{"formula": "Al2W2NbTi3", "sg": "I4mm", "xc": "DFT (r2SCAN)", "cell volume (Z = 2) [Å³]": 260.6, "volume per atom [Å³]": 16.29}
{"formula": "CuBa2H6", "sg": "I4/mmm", "xc": "SevenNet-0 (machine-learned potential)", "cell volume [Å³]": 249.1, "number of formula units Z": 2}
{"formula": "orthorhombic PdSi", "xc": "DFT (r2SCAN)", "cell volume [Å³]": 118.1, "number of atoms in the cell": 8}
{"formula": "Heusler Mn2VGa", "sg": "Fm-3m", "xc": "rev-vdW-DF2", "cell volume (16 atoms) [Å³]": 192.6}
{"formula": "rock salt BeSe", "xc": "GFN1-xTB (tight binding)", "cell volume [Å³]": 120.0, "number of atoms in the cell": 8}
{"formula": "Ga3PSb2", "sg": "I-4m2", "xc": "DFT-LDA", "cell volume [Å³]": 298.9, "number of atoms in the cell": 12}
{"formula": "GaZn2AgS4", "sg": "Fmm2", "xc": "DFT (r2SCAN)", "cell volume [Å³]": 655.1, "number of formula units Z": 4}
{"formula": "SnZrSr2O6", "sg": "Fm-3m", "xc": "MACE-MPA-0 (machine-learned potential)", "cell volume (Z = 4) [Å³]": 570.3, "volume per atom [Å³]": 14.26}
{"formula": "ZnHg2Cd2Se5", "sg": "R3m", "xc": "DFT (r2SCAN)", "cell volume (hexagonal axes) [Å³]": 835.7, "number of formula units Z": 3, "volume per atom [Å³]": 27.86}
{"formula": "SnSiGe2", "sg": "R3m", "xc": "GFN1-xTB (tight binding)", "cell volume (hexagonal axes) [Å³]": 612.6, "number of atoms in the cell": 24}
{"formula": "SnGe5Si2", "sg": "I-4", "xc": "DFT-LDA", "cell volume [Å³]": 368.5, "number of formula units Z": 2}
{"formula": "VCsCl6", "sg": "F-43m", "xc": "MS-B86bl", "cell volume (Z = 4) [Å³]": 1360}